Q: What does phonons alone in r²SCAN, at 300 K give for the lanthanum palladium hydride LaPdH3 [Pm-3m]?
A: The r2SCAN electron mean free path at 300 K is 6.5 nm.

Task: estimate the PET-MAD-S 1.6 (machine-learned potential) result for the beryllium tin sulfide BeSnS2 [P3m1].
Answer: lowest zone-center optical phonon frequency (negative if imaginary) 63.97 1/cm

Task: estimate the hybrid DFT (HSE06) result for Hg2SbF7 [P2/m].
Answer: calculated direct band gap 3.03 eV

Q: What does PBEsol+DMFT at 600 K with U = 7.7 eV give for O3-sodium chromite [R-3m] (u: 7.7, double counting: following, kelvin: 600)?
A: The magnetic-ion contribution to the states at the poorer edge of the DMFT gap (0 if there is no gap or a wide band sets it) is 80 %.

Task: estimate the DFT (r2SCAN) result for the calcium vanadium nitride Ca2VN3 [C2/c].
Answer: E_form -1.41 eV atom⁻¹

Task: estimate the r²SCAN+rVV10 result for Cs3Au2I [Cmmm].
Answer: total magnetic moment per atom 0.00 μ_B/atom

Task: estimate the PET-MAD-S 1.6 (machine-learned potential) result for the vanadium tungsten carbide VWC [I-4m2] (remark: without LO-TO splitting).
Answer: highest optical phonon frequency at Γ 799 1/cm

Q: What does DFT (r2SCAN) give for LiRh2Al intermetallic [Fm-3m]?
A: The ρ(300 K) for 8 nm × 8 nm wire from r2SCAN is 13.2 μΩ cm.